{"compound": "epsilon-InSe", "method": "HSE06+SOC", "intrinsic a-axis thermopower at 600 K [μV/K]": -828, "intrinsic a-axis thermopower at 900 K [μV/K]": -559, "intrinsic Scc(600 K) [μV/K]": -23}
{"compound": "Sr2Cu2ZrS5", "space_group": "C2/m", "method": "r2SCAN+SOC", "remark": "The undoped crystal's own electrons and holes change the coefficient by 10 μV/K or more up to 10¹⁸ per cm³ at 300 K, up to 10¹⁹ at 600 K and up to 10²⁰ at 900 K, and the second set's often at heavier doping and lower temperature too. Those values, of which some even have their sign reversed, hang on the gap, and on giving electrons and holes the same relaxation time. r2SCAN usually makes a gap too narrow. HSE06 gives these bands a gap of 0.91 eV", "S (undoped, highest-σ direction, 300 K) [μV/K]": -130, "S (undoped, highest-σ direction, 600 K) [μV/K]": -159, "S (undoped, highest-σ direction, 900 K) [μV/K]": -153, "S (undoped, second-best conducting axis, 300 K) [μV/K]": -247, "S (undoped, second-best conducting axis, 600 K) [μV/K]": 4, "S (undoped, second-best conducting axis, 900 K) [μV/K]": 123}
{"compound": "Sr3Al2P4", "space_group": "C2/c", "method": "r2SCAN+SOC", "thermoelectric power of the undoped crystal at 900 K [μV/K]": 126}
{"compound": "Ca2ZnSb2", "space_group": "Cmc21", "method": "r2SCAN+SOC", "remark": "The undoped crystal's own electrons and holes change the coefficient by 10 μV/K or more up to 10¹⁸ per cm³ at 600 K and up to 10¹⁹ at 900 K, and the second set's often at heavier doping and lower temperature too. Those values, of which some even have their sign reversed, hang on the gap, and on giving electrons and holes the same relaxation time. r2SCAN usually makes a gap too narrow. HSE06 gives these bands a gap of 0.49 eV", "intrinsic a-axis thermopower at room temperature [μV/K]": -471, "intrinsic a-axis thermopower at 600 K [μV/K]": -271, "intrinsic a-axis thermopower at 900 K [μV/K]": -207, "Seebeck coefficient Sb of the undoped material at 600 K [μV/K]": 200, "Seebeck coefficient Sb of the undoped material at 900 K [μV/K]": 170}
{"compound": "1T-ZrS2", "method": "r2SCAN+SOC", "remark": "The undoped crystal's own electrons and holes change the coefficient by 10 μV/K or more up to 10¹⁸ per cm³ at 900 K, and the second set's often at heavier doping and lower temperature too. Those values hang on the gap, and on giving electrons and holes the same relaxation time. r2SCAN usually makes a gap too narrow. HSE06 gives these bands a gap of 1.66 eV", "thermoelectric power of the undoped crystal at 600 K [μV/K]": -66, "thermoelectric power of the undoped crystal at 900 K [μV/K]": -55}
{"compound": "Ca2RhTaO6", "space_group": "P21/c", "method": "r2SCAN+SOC", "remark": "The undoped crystal's own electrons and holes change the coefficient by 10 μV/K or more up to 10¹⁸ per cm³ at 900 K, and the second set's often at heavier doping and lower temperature too. Those values hang on the gap, and on giving electrons and holes the same relaxation time. r2SCAN usually makes a gap too narrow. HSE06 gives these bands a gap of 2.93 eV; The holes are so heavy that they may hop rather than move in bands, which the calculation assumes", "thermoelectric power of the undoped crystal at 900 K [μV/K]": -796}
{"compound": "Sb2Se2S", "space_group": "R3m", "method": "HSE06+SOC", "thermoelectric power of the undoped crystal at room temperature [μV/K]": -295, "thermoelectric power of the undoped crystal at 600 K [μV/K]": -94, "thermoelectric power of the undoped crystal at 900 K [μV/K]": -40}
{"compound": "RbAu3Se2", "space_group": "P-3m1", "method": "r2SCAN+SOC", "thermoelectric power of the undoped crystal at 900 K [μV/K]": -95}
{"compound": "AgP2", "space_group": "P21/c", "method": "HSE06+SOC", "thermoelectric power of the undoped crystal at 600 K [μV/K]": 74, "thermoelectric power of the undoped crystal at 900 K [μV/K]": 86}
{"compound": "Bi2O3", "space_group": "P63mc", "method": "r2SCAN+SOC", "thermoelectric power of the undoped crystal at 900 K [μV/K]": -593}
{"compound": "CaYAgSe3", "space_group": "P21/m", "method": "HSE06+SOC", "S (undoped, highest-σ direction, 900 K) [μV/K]": -26, "S (undoped, second-best conducting axis, 900 K) [μV/K]": -792, "intrinsic thermopower along the third most conductive direction at 900 K [μV/K]": -500}
{"compound": "LiSrSb", "space_group": "Pnma", "method": "HSE06+SOC", "intrinsic a-axis thermopower at 600 K [μV/K]": 540, "intrinsic a-axis thermopower at 900 K [μV/K]": 334, "Seebeck coefficient Sb of the undoped material at 600 K [μV/K]": -449, "Seebeck coefficient Sb of the undoped material at 900 K [μV/K]": -281, "intrinsic Scc(600 K) [μV/K]": 344, "intrinsic Scc(900 K) [μV/K]": 152}
{"compound": "LuBiO4", "space_group": "C2/c", "method": "r2SCAN+SOC", "remark": "The undoped crystal's own electrons and holes change the coefficient by 10 μV/K or more up to 10¹⁹ per cm³ at 900 K, and the second set's often at heavier doping and lower temperature too. Those values, of which some even have their sign reversed, hang on the gap, and on giving electrons and holes the same relaxation time. r2SCAN usually makes a gap too narrow. HSE06 gives these bands a gap of 2.07 eV", "S (undoped, highest-σ direction, 600 K) [μV/K]": -694, "S (undoped, highest-σ direction, 900 K) [μV/K]": -488, "S (undoped, second-best conducting axis, 600 K) [μV/K]": -796, "S (undoped, second-best conducting axis, 900 K) [μV/K]": -513, "intrinsic thermopower along the third most conductive direction at 600 K [μV/K]": -728, "intrinsic thermopower along the third most conductive direction at 900 K [μV/K]": -503}
{"compound": "Si2Te", "space_group": "Cmcm", "method": "r2SCAN+SOC", "remark": "The undoped crystal's own electrons and holes change the coefficient by 10 μV/K or more up to 10²⁰ per cm³ at 300 K, up to 10²⁰ at 600 K and up to 10²⁰ at 900 K, and the second set's often at heavier doping and lower temperature too. Those values, of which some even have their sign reversed, hang on the overlap, and on giving electrons and holes the same relaxation time. r2SCAN can close a real gap. HSE06 gives these bands a gap of 0.05 eV", "intrinsic a-axis thermopower at room temperature [μV/K]": 9, "intrinsic a-axis thermopower at 600 K [μV/K]": -9, "intrinsic a-axis thermopower at 900 K [μV/K]": -12, "Seebeck coefficient Sb of the undoped material at room temperature [μV/K]": 52, "Seebeck coefficient Sb of the undoped material at 600 K [μV/K]": 78, "Seebeck coefficient Sb of the undoped material at 900 K [μV/K]": 74}
{"compound": "Ag2CdSiSeS3", "space_group": "Cm", "method": "r2SCAN+SOC", "remark": "The undoped crystal's own electrons and holes change the coefficient by 10 μV/K or more up to 10¹⁸ per cm³ at 900 K, and the second set's often at heavier doping and lower temperature too. Those values hang on the gap, and on giving electrons and holes the same relaxation time. r2SCAN usually makes a gap too narrow. HSE06 gives these bands a gap of 1.85 eV", "S (undoped, highest-σ direction, 900 K) [μV/K]": -319, "S (undoped, second-best conducting axis, 900 K) [μV/K]": -545, "intrinsic thermopower along the third most conductive direction at 900 K [μV/K]": -654}
{"compound": "TiS3", "space_group": "P21/m", "method": "HSE06+SOC", "S (undoped, highest-σ direction, 600 K) [μV/K]": -385, "S (undoped, highest-σ direction, 900 K) [μV/K]": -202, "S (undoped, second-best conducting axis, 600 K) [μV/K]": 693, "S (undoped, second-best conducting axis, 900 K) [μV/K]": 478, "intrinsic thermopower along the third most conductive direction at 600 K [μV/K]": -781, "intrinsic thermopower along the third most conductive direction at 900 K [μV/K]": -470}